Q: What does optB88-vdW give for strontium gold gallium nitride (SrAuGaN) [P4/nmm, No. 129]?
A: The conventional cell volume (Z = 2) is 156.0 Å³ and the volume per atom is 19.51 Å³.

Task: estimate the r²SCAN+U result for chromium titanium oxide (CrTiO3) [P-1, No. 2].
Answer: unit cell volume (Z = 2) 102.7 Å³ and volume per atom 10.27 Å³

Task: estimate the hybrid DFT (HSE06) result for TaVTi4Ga2 intermetallic [I4/mmm, No. 139] (remark: doubtful).
Answer: volume of the unit cell 259.0 Å³ and number of formula units Z 2

Q: What does DFT (r2SCAN) give for RbSrCl3 [Pnma]?
A: The unit cell volume is 670.6 Å³ and the number of atoms in the cell is 20.

Task: estimate the DFT-PBE result for ScIrSn intermetallic [P-62m, No. 189].
Answer: cell volume 172.2 Å³, number of atoms in the cell 9 and volume per atom 19.13 Å³

Q: What does DFT-PBEsol give for SnAu intermetallic [R-3m, No. 166]?
A: The unit cell volume (hexagonal axes) is 133.6 Å³, the number of atoms in the cell is 6 and the volume per atom is 22.27 Å³.

Q: What does DFT (r2SCAN) give for G-phase Al16Co7Hf6?
A: The conventional cell volume (Z = 4) is 1695 Å³.

Q: What does DFT-PBEsol give for magnesium vanadium oxide (Mg2V3O8) [P6_3mc, No. 186] (remark: doubtful: the cells may differ in a second way, such as a distortion that only some of them made, so their differences needn't come from the stated change)?
A: The conventional cell volume (Z = 2) is 266.8 Å³.

Q: What does DFT (LDA) give for sodium gold hydride (NaAuH2) [R-3m, No. 166] (remark: doubtful: it relaxed to a cell whose proportions differ from the given one's by over 8%)?
A: The unit cell volume (hexagonal axes) is 150.1 Å³, the number of formula units Z is 3 and the volume per atom is 12.51 Å³.

Task: estimate the DFT (r2SCAN) result for BaCu2Te2 [Pnma].
Answer: unit cell volume (20 atoms) 517.6 Å³

Q: What does PET-OMat-S (machine-learned potential) give for LaRhAl4Si2 [P4/mmm]?
A: The unit-cell volume (8 atoms) is 147.5 Å³.

Task: estimate the PET-MAD-S 1.6 (machine-learned potential) result for wurtzite BP [P63mc].
Answer: cell volume 46.87 Å³ and number of formula units Z 2

Task: estimate the hybrid DFT (HSE06) result for yttrium platinum nickel boride (YPt2NiB) [P4/mmm, No. 123].
Answer: unit cell volume 74.52 Å³ and number of formula units Z 1

Q: What does vdW-DF-cx give for MgHg2 intermetallic [R3m, No. 160]?
A: The cell volume (hexagonal axes, Z = 3) is 198.5 Å³.

Task: estimate the vdW-DF2 result for In2AlGaSe4 [C2].
Answer: unit cell volume 521.6 Å³, number of atoms in the cell 16 and volume per atom 32.60 Å³

Q: What does rev-vdW-DF2 give for As2P4Si4W [P-6m2, No. 187]?
A: The unit cell volume is 222.4 Å³, the number of atoms in the cell is 11 and the volume per atom is 20.22 Å³.